Simulation summary

## MnV [Pm-3m]
PET-OMat-S (machine-learned potential) results
unit cell volume: 23.71 Å³
number of atoms in the cell: 2
volume per atom: 11.85 Å³

## LaAu2Ge2 [I4/mmm]
DFT (r2SCAN) results
unit cell volume: 209.5 Å³
number of atoms in the cell: 10

## Pd3Cd [Pmm2]
DFT (PBEsol) results
unit cell volume: 61.92 Å³
number of atoms in the cell: 4
volume per atom: 15.48 Å³

## AgPtCuAl [Pmmm]
DFT (PBEsol) results
unit cell volume (4 atoms): 56.70 Å³

## WMo3Te2Se2S4 [P3m1]
r²SCAN+rVV10 results
unit cell volume (12 atoms): 244.8 Å³

## AlIn5Ga2Te4Se4 [Pm]
r²SCAN+D3(BJ) results
unit cell volume: 490.5 Å³
number of formula units Z: 1

## ZrSeTe [P-1]
rev-vdW-DF2 results
unit cell volume: 166.4 Å³
number of atoms in the cell: 6

## C14H22Cl4N4 [P-1]
r²SCAN+rVV10 results
unit cell volume (Z = 1): 440.4 Å³
volume per atom: 10.01 Å³